## In2Ga2NSb3 (space group Cm), 3 GPa
PBEsol results
lowest optical phonon at the zone centre (negative if imaginary): 29.99 cm⁻¹